Calculated properties

- Li2BeSiO4 (Pc): DFT (r2SCAN) calculated electronic band gap 6.9 eV
- In2Sb4Se4Te5, germanium on the antimony site (site 2 of 4) in a sheet, 1 out of 8: hybrid DFT (HSE06) calculated occupied-unoccupied gap 0.000 eV
- La2Pd5Zn4 (Fmmm, orthorhombic): DFT (r2SCAN) orbital-resolved DOS at E_F for La 5d (eV⁻¹ per La atom) 0.81, orbital-resolved DOS at E_F for La 4f (eV⁻¹ per La atom) 0.11, orbital-resolved DOS at E_F for Pd 4d (eV⁻¹ per Pd atom) 0.13, orbital-resolved DOS at E_F for Zn 3d (eV⁻¹ per Zn atom) 0.009
- Na3Ti2VTe6 (C2/m): r²SCAN+rVV10 shifted to the HSE06 gap refractive index in the long-wavelength limit 3.54, ε_∞ 12.5, refractive index at 589 nm 3.11, birefringence in the long-wavelength limit 1.113, birefringence at a wavelength of 589 nm 0.313, direct absorption onset at α = 1 μm⁻¹ 0.68 eV
- V3MnFe2 (Cmmm, orthorhombic): DFT (r2SCAN) magnetic polarization J 0.27 T, spin polarization at the Fermi level 51 %
- Fr2RbAsF6 (Fm-3m): DFT (r2SCAN) E above hull 34 meV per atom, crystal density 5.58 g cm⁻³, formation energy E_f calculated with spin–orbit coupling (SOC) -2.644 eV per atom
- Ag2HgSnSe2S2 (C2): G0W0 from r²SCAN (with r²SCAN's spin-orbit coupling added) calculated spin-orbit-corrected G0W0 minimum direct gap 0.54 eV, calculated minimum direct gap minus fundamental gap from G0W0 with spin-orbit coupling 0.00 eV
- ScInSe2 (R3m, rhombohedral), hole-type charge carriers: HSE06 + SOC S (900 K, doping 1e+18 cm⁻³) 79 μV/K, S (900 K, doping 1e+19 cm⁻³) 173 μV/K, S (900 K, doping 1e+20 cm⁻³) 109 μV/K
- CuZn3InS5 (P1, triclinic), magnesium on the indium site, at (0.5, 0.06, 0.8) on Wyckoff site 1a, growth optimized to form this defect: r²SCAN with HSE06 band edges E_f(q = 0, E_F = E_VBM) 1.00 eV, E_f(q = -1, E_F = E_VBM) 1.14 eV
- Ba3SiS5 (I4/mcm): r²SCAN+rVV10 and r²SCAN Froehlich coupling parameter of the electron polaron 3.40, e⁻ polaron binding energy 98 meV, e⁻ polaron eff. mass 2.6 m_e, Fröhlich α (holes) 2.61, polaron binding energy E_p (holes) 75 meV, polaronic hole mass 1.2 m_e
- RbSmCdCl6 (P-31c, trigonal): r²SCAN+rVV10 (remark: 4f levels left out) E above hull 55 meV per atom, crystal density 3.23 g cm⁻³
- GeAs (R3m, rhombohedral): r²SCAN+rVV10 stiffness coefficient c11 136 GPa, stiffness coefficient c12 31.5 GPa, stiffness coefficient c13 13.8 GPa, stiffness coefficient c33 28.4 GPa, stiffness coefficient c44 13.2 GPa, stiffness coefficient c14 4.9 GPa